Simulation summary

Compound  Symmetry  Theory  Result
Sc₈NSe₄S₃  R-3m  r2SCAN meta-GGA  ρ × λ (worst axis) 40.6 ×10⁻¹⁶ Ω m²
Y₃Ag₄Al₄  Immm  r2SCAN meta-GGA  ρ × λ (worst axis) 42.5 ×10⁻¹⁶ Ω m²
Sr₃PtBi₃  C2/m  r2SCAN+rVV10  ρ × λ (worst axis) 78.0 ×10⁻¹⁶ Ω m²
Hf2TiAl  P4/mmm  r2SCAN meta-GGA  ρ × λ (worst axis) 18.5 ×10⁻¹⁶ Ω m²
ScRhCuSi2  I-4m2  r2SCAN meta-GGA  ρ × λ (worst axis) 14.0 ×10⁻¹⁶ Ω m²
EuGe  Cmcm  r2SCAN meta-GGA  ρ × λ (worst axis) 37.2 ×10⁻¹⁶ Ω m²; spin polarisation of the current 18 %
Ba2CuSb3  Fmmm  r2SCAN+rVV10  ρ × λ (worst axis) 135 ×10⁻¹⁶ Ω m²
CeSbTe  P4/nmm  r2SCAN+rVV10  ρ × λ (worst axis) 250 ×10⁻¹⁶ Ω m²
ScCo₂SiB  I4mm  r2SCAN meta-GGA  ρ × λ (worst axis) 14.4 ×10⁻¹⁶ Ω m²
Sr₂RhIrIn₄  Amm2  r2SCAN meta-GGA  ρ × λ (worst axis) 30.5 ×10⁻¹⁶ Ω m²
LaRu₂Ge₂B  P4/mmm  r2SCAN meta-GGA  ρ × λ (worst axis) 20.0 ×10⁻¹⁶ Ω m²
IrCu₃Zn  P2₁/m  r2SCAN meta-GGA  ρ × λ (worst axis) 14.1 ×10⁻¹⁶ Ω m²
Ba₂Ru₄Ge₃As  Amm2  r2SCAN meta-GGA  ρ × λ (worst axis) 29.7 ×10⁻¹⁶ Ω m²
Ru2HfGa  P4/mmm  r2SCAN meta-GGA  ρ × λ (worst axis) 13.1 ×10⁻¹⁶ Ω m²
Cs2Ag2VTe4  C222  r2SCAN+rVV10  ρ × λ (worst axis) 563 ×10⁻¹⁶ Ω m²; spin polarisation of the current 100 %
Pd₂Cu₃  P4/mmm  r2SCAN meta-GGA  ρ × λ (worst axis) 12.6 ×10⁻¹⁶ Ω m²
SrPd₄Zn₈  I4/mmm  r2SCAN meta-GGA  ρ × λ (worst axis) 21.8 ×10⁻¹⁶ Ω m²
Nb₂Mo  I4/mmm  r2SCAN meta-GGA  ρ × λ (worst axis) 8.75 ×10⁻¹⁶ Ω m²
YMgNi₄Sn₂  R-3m  r2SCAN meta-GGA  ρ × λ (worst axis) 14.4 ×10⁻¹⁶ Ω m²
Mn₆Si₅  Ibam  r2SCAN meta-GGA  ρ × λ (worst axis) 31.8 ×10⁻¹⁶ Ω m²; spin polarisation of the current 42 %
Zr₄CuP  P4/mcc  r2SCAN meta-GGA  ρ × λ (worst axis) 22.0 ×10⁻¹⁶ Ω m²
LaNiSi₃  Cmmm  r2SCAN meta-GGA  ρ × λ (worst axis) 52.9 ×10⁻¹⁶ Ω m²
RhAs₄  P2₁/c  r2SCAN meta-GGA  ρ × λ (worst axis) 92.0 ×10⁻¹⁶ Ω m²
LaAu₂Ga₂  I4/mmm  r2SCAN meta-GGA  ρ × λ (worst axis) 13.5 ×10⁻¹⁶ Ω m²